Crystal  Symmetry  System  Method  Remark  Result  observed
okayamalite (Ca2SiB2O7)  -  silicon vacancy (V_Si)  r2SCAN with HSE06 band edges  further charges may be stable  transition level above valence band (+2/+1) 1.29 eV; transition level below conduction band (+2/+1) 6.43 eV; transition level above valence band (+1/0) 1.93 eV; transition level below conduction band (+1/0) 5.79 eV; transition level above valence band (0/-1) 2.43 eV; transition level below conduction band (0/-1) 5.29 eV  -
Pt3Cu4  R-3  -  DFT (r2SCAN)  -  electrons per atom (filled shells, Pt 5d) 9.2; band centre from the Fermi level (filled shells, Pt 5d) -2.88 eV; electrons per atom (filled shells, Cu 3d) 9.7; band centre from the Fermi level (filled shells, Cu 3d) -2.30 eV  -
LiCuPu2O2Se2  P-4m2  -  DFT (r2SCAN)  -  mean Bader charge (Li) 0.87 e; mean Bader charge (Cu) 0.26 e; mean Bader charge (Pu) 1.99 e; mean Bader charge (O) -1.32 e; mean Bader charge (Se) -1.24 e  -
CaSc4Au5  P4/mmm  -  DFT (r2SCAN)  -  unscreened plasma energy of free electrons 4.85 eV; least unscreened plasma energy over polarisations 3.50 eV; lowest plasmon 11.74 eV; plasmonic quality −ε1/ε2 at 633 nm 0.56; sunlight absorbed by an opaque piece 39 %; daylight through a 10 nm film 56 %  -
Fe3O4(011)  Imma  top layer half a plane of Fe, then Fe and 4 O  DFT (r2SCAN)  -  tensile surface stress averaged over directions -3.3 N/m  -
Sr2YS3  P-3m1  -  DFT (r2SCAN)  -  field gradient Vzz (Sr) -1.37 ×10²¹ V/m²; field gradient's asymmetry (Sr) 0.00; quadrupole coupling size (Sr) 10.1 MHz; highest NQR line (Sr) 1.68 MHz; field gradient Vzz (Y) 1.02 ×10²¹ V/m²; field gradient's asymmetry (Y) 0.00  -
La2(HPO3)3·H2O  C2/c  -  DFT (r2SCAN)  -  electron density of states mass 22 m_e; effective density of conduction states at 300 K 2.6e+21 per cm³; distance to the next conduction band 0.00 eV; hole mass 27 m_e; hole density of states mass 17 m_e; effective density of valence states at 300 K 1.8e+21 per cm³  -
LiZn(CO3)(OH)  Pmn21  (010) slab, top layer O, then Zn  DFT (r2SCAN)  -  filled surface states above valence top 0.81 eV; tensile surface stress averaged over directions 0.0 N/m  -
Y8NiZn2  C2/m  -  DFT (r2SCAN)  -  shear modulus 21.0 GPa; Young's modulus 55.5 GPa; Poisson ratio 0.32; density 5.11 g/cm³; hydrostatic bulk modulus 51.2 GPa; universal anisotropy index 2.5  -
ordered Ba0.5Ca0.5Zn5  Pmmm  -  DFT (r2SCAN)  -  resistivity times mean free path along worst axis 21.8 ×10⁻¹⁶ Ω m²  -
CdZn2O3  I-4m2  on the lattice of MgZn2O3  HSE06@PBE  -  calculated band gap 1.76 eV  -
LaPt4B  P6/mmm  -  DFT (r2SCAN)  -  nearest neighbours (Pt–B) 2.21 Å; nearest neighbours (Pt–Pt) 2.75 Å; nearest neighbours (La–Pt) 3.15 Å  -
ilmenite-type LiNbO3  R-3  fluorine-for-oxygen substitution (F_O)  r2SCAN with HSE06 band edges  -  unpaired electrons (charge +1) 0.00; unpaired electrons (charge 0) 1; unpaired electrons (charge -1) 0.00  -
BaMg4Si3  P4/mmm  -  DFT (r2SCAN)  -  absorption of a small sphere in water (400 to 700 nm) 7.5 μm²/μm³; absorption of a small sphere in water (700 to 1350 nm) 1.5 μm²/μm³  -
NaBaAgSnSe4  I-4  -  r2SCAN+rVV10  -  energy of formation -1.09 eV/atom  -
Fe2B  P-62m  -  DFT (r2SCAN)  -  bulk modulus 210 GPa  Fe2B (I4/mcm): bulk modulus = 164 GPa
ZnSnF4  C2/c  -  DFT (r2SCAN)  -  volume 13.3 Å³/atom  -
ordered Cd0.25Zn0.75O  P-4m2  +0.5% uniaxial strain along [001]  hybrid DFT (HSE06)  -  lowest optical phonon at the zone centre (negative if imaginary) 72.06 cm⁻¹  -
Sr(SH)I  Pnma  -  HSE06+D3  -  calculated band gap 4.07 eV  -
CuV4S8  F-43m  -  DFT (r2SCAN)  -  field gradient Vzz (Cu) 0.00 ×10²¹ V/m²; field gradient Vzz (V) 0.02 ×10²¹ V/m²  -
Nb3WMo8  Immm  -  DFT (PBEsol)  -  bulk modulus 259 GPa  -
CsCdIBr2  P4/mmm  (112) surface  DFT (r2SCAN)  -  surface energy 0.12 J/m2  -
CaIr4Si2  P42/mnm  neutral iridium antisite on the calcium site (Ir_Ca), 28-atom cell  hybrid DFT (HSE06)  -  density of states within about 0.4 eV of the Fermi level 0.421 states/eV per atom  -
FeRhPd2  P4mm  -  DFT (r2SCAN)  -  site moments (Fe) 3.39 μB; site moments (Rh) 0.95 μB  -